crystal, symmetry, system, method, result, experimental value
Ni3Pb2S2, R-3m, -, PET-OMAD-S (machine-learned potential), lowest optical phonon frequency at Γ (imaginary shown as negative) 46.21 cm-1; orientation-averaged linear thermal expansion coefficient αL(300 K) 18.65 ppm/°C; α⊥c(300 K) -0.482 ppm/°C; linear thermal expansion coefficient parallel to the c axis at room temperature 56.91 ppm/°C; macroscopic Grüneisen parameter at room temperature 1.639; Cp (300 K) 167.79 J/(mol K), -
tetragonal iridium oxide (IrO2), "P4₂/mnm, #136", at p = 12 GPa, DFT-PBEsol, lowest optical phonon frequency at Γ (imaginary shown as negative) 142.8 cm-1; orientation-averaged linear thermal expansion coefficient αL(300 K) 1.636 ppm/°C; macroscopic Grüneisen parameter at room temperature 0.619; Cp (300 K) 50.94 J/(mol K); third-law entropy at 298.15 K 48.09 J/(mol K), "IrO2 (P42/mnm) at ambient pressure: linear thermal expansion coefficient = 3.8 10⁻⁶/K (in the basal plane, 300 K), heat capacity = 57.3 J/(mol K) (298 K); IrO2 (tetragonal, P42/mnm) at ambient pressure: standard entropy = 51 J/(mol K) (298 K)"
B1 scandium monosulfide (ScS), -, -, "PBEsol, quasi-harmonic to first order, at constant pressure, with the electrons' part, if any", constant-pressure heat capacity at room temperature calculated with PBEsol 46.4 J/(mol K), -
hexagonal BaAgAs, "P6₃/mmc, #194", element: Ba, "PBEsol, harmonic, at constant volume", isochoric heat capacity at T = 298 K from harmonic lattice dynamics (DFT-PBEsol) 73.2 J/(mol K), -
fluorite-type PtSn₂, -, -, DFT-PBEsol, lowest optical phonon frequency at Γ (imaginary shown as negative) 131.2 cm-1; orientation-averaged linear thermal expansion coefficient αL(300 K) 11.51 ppm/°C; macroscopic Grüneisen parameter at room temperature 2.039; Cp (300 K) 75.21 J/(mol K); third-law entropy at 298.15 K 128.52 J/(mol K), -
rhombohedral Hf₂Ta₃Re, "R-3m, #166", -, "a learned potential, harmonic, on a structure that the potential relaxed and DFT didn't", "ω_upper/ω_lower of the lowest phonon gap (MLIP, 1 if none) 1; zero-point energy from a machine-learned potential 23.8 meV/atom; S_vib (298 K, MLIP) 232.2 J/(mol K)", -
monoclinic ZnCd₃Se₄, "Cm, #8", -, PET-OMAD-S (machine-learned potential), orientation-averaged linear thermal expansion coefficient αL(300 K) 4.206 ppm/°C; macroscopic Grüneisen parameter at room temperature 0.448; Cp (300 K) 192.32 J/(mol K); third-law entropy at 298.15 K 336.40 J/(mol K), -
hcp osmium (Os), -, -, DFT-PBEsol, lowest optical phonon frequency at Γ (imaginary shown as negative) 168.5 cm-1; orientation-averaged linear thermal expansion coefficient αL(300 K) 4.682 ppm/°C; α⊥c(300 K) 4.199 ppm/°C; linear thermal expansion coefficient parallel to the c axis at room temperature 5.647 ppm/°C; macroscopic Grüneisen parameter at room temperature 2.129; Cp (300 K) 24.19 J/(mol K), "linear thermal expansion coefficient = 4.6 10⁻⁶/K (293 to 313 K), linear thermal expansion coefficient = 4.9 10⁻⁶/K (hcp, in the basal plane), linear thermal expansion coefficient = 5.8 10⁻⁶/K (hcp, along c, 323 K), Grüneisen parameter = 2 (close-packed), heat capacity = 24.9 J/(mol K) (hexagonal, 298 K)"
trigonal Pd₂Ga₃, "P-3m1, #164", -, "PBEsol, quasi-harmonic to first order, at constant pressure, with the electrons' part, if any", constant-pressure heat capacity at room temperature calculated with PBEsol 123.5 J/(mol K), -
orthorhombic Mo₄Ni₃Al₅B₄, "Pmmm, #47", -, "r²SCAN, quasi-harmonic to first order, at constant pressure, with the electrons' part, if any", r2SCAN-calculated heat capacity Cp at room temperature 331 J/(mol K), -
stannite Cu₂HgSnS₄, -, element: Cu, "r²SCAN, harmonic, at constant volume", harmonic heat capacity at 298 K by r2SCAN 184.0 J/(mol K), -
Heusler YAg₂In, -, -, DFT-PBEsol, lowest optical phonon frequency at Γ (imaginary shown as negative) 91.78 cm-1; orientation-averaged linear thermal expansion coefficient αL(300 K) 16.24 ppm/°C; macroscopic Grüneisen parameter at room temperature 2.180; Cp (300 K) 101.48 J/(mol K); third-law entropy at 298.15 K 180.40 J/(mol K), -